Computed values

compound	symmetry	functional	conventional cell volume [Å³]	number of atoms in the cell	volume per atom [Å³]
Co1 Fe1	Cmmm	DFT (PBEsol)	43.77	4	10.94